formula & symmetry & theory & result \\
\hline
HgSbAs & R3m, #160 & r²SCAN+D3(BJ) & volume of the unit cell (hexagonal axes) 261.9 Å³; number of formula units Z 3 \\
W$_3$Mn & R-3m, #166 & PBEsol & volume of the unit cell (hexagonal axes, Z = 3) 176.0 Å³ \\
Ti3Mn2Pd & P4/mmm & MACE-MPA-0 (machine-learned potential) & volume of the unit cell 83.50 Å³; number of formula units Z 1; volume per atom 13.92 Å³ \\
Pd6Cu5P & Immm & r2SCAN & volume of the unit cell (24 atoms) 318.2 Å³ \\
Co$_3$NiMn$_4$ & Im-3m, #229 & r2SCAN & volume of the unit cell (16 atoms) 187.8 Å³ \\
MgSc2S4 & Fd-3m & PET-OMat-S (machine-learned potential) & volume of the unit cell (Z = 8) 1226 Å³ \\
stannite-type Cu$_2$CdSnSe$_4$ & - & SevenNet-0 (machine-learned potential) & volume of the unit cell 405.8 Å³; number of atoms in the cell 16; volume per atom 25.36 Å³ \\
Li2ZrN2 & P-3m1 & r²SCAN+D4 & volume of the unit cell (Z = 1) 50.10 Å³ \\
MgAg$_5$ & P-62m, #189 & EAM (force field) & volume of the unit cell 107.4 Å³; number of formula units Z 1 \\
CeSi$_2$ & I4$_1$/amd, #141 & r2SCAN & volume of the unit cell 237.2 Å³; number of formula units Z 4 \\
cubic In$_2$CdS$_4$ & - & LDA & volume of the unit cell 1247 Å³; number of atoms in the cell 56 \\
NbMoV$_4$ & I-4m2, #119 & HSE06 & volume of the unit cell 172.5 Å³; number of atoms in the cell 12 \\